DFT results

DFT (r2SCAN) run on Ca₅Ga₂Pd (I4/mcm) finished: L* value = 82, colour parameter a* = 0.00, CIELAB yellow-blue coordinate b* = 2, C*ab = 2
DFT (r2SCAN) run on Fe₃Ni (P4/mmm) finished: compression modulus = 186 GPa
BEEF-vdW, on RPBE's structures run on Li₂NiSi (F4̄3m), (111)-oriented surface finished: energy of adsorption Ead of hydrogen at the BEEF-vdW level = -0.26 eV, CO adsorption energy (BEEF-vdW) = -1.41 eV, ΔΔE_ads(H − CO) from DFT with BEEF-vdW = 1.16 eV
r²SCAN+rVV10 run on hexagonal K₃As(101̄0) on an orthorhombic CdP₂(110) substrate finished: interfacial work of separation = 0.92 J/m^2, minimum atom–atom distance between film and substrate = 2.52 angstrom, interface dipole (ID) = -2.21 eV
r²SCAN+rVV10 run on Np₂O₂Sb (I4/mmm) finished: calculated E_gap = 0.0 eV
DFT (r2SCAN) run on Sr8Mn2FeN8 (C2/m), (010) surface, ending in Sr8Mn2FeN8 over Sr8Mn2FeN8 finished: scalar surface stress ½ Tr f (positive if tensile) = 0.9 N/m
DFT (r2SCAN) run on MgIr4Zn2Ge (P4/mmm) finished: Bader volume averaged over Mg sites = 4.6 Å³, Bader volume averaged over Ir sites = 18.9 Å³, Bader volume averaged over Zn sites = 9.7 Å³, Bader volume averaged over Ge sites = 10.8 Å³
DFT (r2SCAN) run on Ca₈N₄S (F4̄3m) finished: modulus of rigidity (G) = 16.0 GPa, E-modulus = 43.8 GPa, Poisson's ratio (μ) = 0.37, density = 2.33 g/cc, bulk modulus B = 54.5 GPa, universal anisotropy index (5G_V/GR + KV/KR − 6) = 2.7
r²SCAN+rVV10 run on melt-quenched amorphous (HfO₂)₀.₅₇₉(SrO)₀.₃₂₈(Sc₂O₃)₀.₀₉₃ (remark: a learned potential made the glass) finished: average Hf Born effective charge Z* = 4.73 e, average O Born effective charge Z* = -2.41 e, average Sc Born effective charge Z* = 3.64 e, average Sr Born effective charge Z* = 2.57 e
DFT (r2SCAN) run on Ag2NiCr2S6 (C2/m) finished: main component Vzz of the EFG tensor at Cr = 1.99 ×10²¹ V/m², electric field gradient asymmetry η at the chromium nucleus = 0.19, magnitude of the Cr quadrupole coupling constant = 7.22 MHz, frequency of the uppermost Cr NQR line = 3.63 MHz
r²SCAN+rVV10 run on C8H10K4O13 (C2) finished: C11 = 61.3 GPa, C12 = 18.4 GPa, C13 = 17.7 GPa, C22 = 48.6 GPa, C23 = 22.2 GPa, C33 = 39.5 GPa
hybrid DFT (HSE06) run on Mg₀.₂₅Zn₀.₇₅WO₄ (P2/c), random substitutional alloy finished: calculated E_gap = 4.5 eV
hybrid DFT (HSE06) run on Ag₂AsS₃ (Cm), selenium-for-sulfur substitution (next to 2 Ag and 2 As), 1 in every 15 substituted (remark: doubtful: the cells may differ in a second way, such as a distortion that only some of them made, so their differences needn't come from the stated change) finished: ΔE_sub = -0.2 eV
DFT (r2SCAN) run on ordered Hg₀.₅Zn₀.₅O (R3̄m) finished: static εr = 11
DFT-PBEsol run on Cd₄Mg₂SeTe₅ (P3m1) finished: compression modulus = 41 GPa
r²SCAN+rVV10 with HSE06 band edges run on hexagonal Ba₄Ta₂O₉(0001)/zircon-type YVO₄(110) junction finished: VBO (Ba₄Ta₂O₉ − YVO₄) = 1.02 eV, CBO (Ba₄Ta₂O₉ − YVO₄) = 2.16 eV